At the PBEsol level, Mg4NiRh (Cmmm) shows a conventional cell volume (12 atoms) of 200.8 Å³.
At the PBEsol level, Sr2PbHfO6 (P4/mmm) shows a conventional cell volume of 143.8 Å³ and a number of formula units Z of 1.
According to HISS, FeAu₄Cu₃ (Pmmm, no. 47) (remark: doubtful: it relaxed to a cell whose proportions differ from the given one's by over 8%) has a unit cell volume of 120.8 Å³ and a number of formula units Z of 1.
According to r2SCANh, Ga₂Al₄P₃As₃ (P3m1, no. 156) has a cell volume V (12 atoms) of 257.6 Å³.
At the PET-OMat-S (machine-learned potential) level, SnCd₃SeTe₃ (Amm2, no. 38) shows a cell volume V of 544.1 Å³ and a number of atoms in the cell of 16.
According to mBEEF, Zr₆PtSi₂ (P6̄2m, no. 189) has a volume of the unit cell of 177.6 Å³ and a number of atoms in the cell of 9.
At the r2SCAN level, Zr₂AsTe (P6₃/mmc, no. 194) shows a unit cell volume of 182.0 Å³, a number of atoms in the cell of 8 and a volume per atom of 22.75 Å³.
At the LDA level, InGaSSe (Pmn2₁, no. 31) shows a unit cell volume of 175.4 Å³ and a number of formula units Z of 2.
According to r2SCAN, Cd₂HgS₂Te (Imm2, no. 44) has a volume of the unit cell (Z = 2) of 342.0 Å³.
At the r2SCAN+rVV10 level, Pb31RuSe32 (Fmm2) shows a conventional cell volume of 7319 Å³ and a number of formula units Z of 4.
According to PBEsol, PbRuO₃ (P6₃mc, no. 186) has a conventional cell volume (Z = 2) of 146.7 Å³ and a volume per atom of 14.67 Å³.
According to MACE-MPA-0+D3(BJ) (machine-learned potential), ScSbTi₄O₁₁ (Cm, no. 8) has a unit cell volume of 411.6 Å³ and a number of atoms in the cell of 34.
According to PBE+D3(BJ), GaB₂P₃ (Cmc2₁, no. 36) has a volume of the unit cell of 342.9 Å³ and a number of formula units Z of 4.
At the EAM (force field) level, FeCo₃Pt₂ (P3m1, no. 156) shows a unit cell volume (Z = 2) of 150.0 Å³.
According to r2SCAN+rVV10, Sn2MoO4 (Pbcn) has a unit cell volume of 407.4 Å³ and a number of atoms in the cell of 28.
At the r2SCAN level, Cs₂Cu₃ZrF₁₂ (R3̄m, no. 166) shows a unit cell volume (hexagonal axes) of 907.7 Å³ and a number of formula units Z of 3.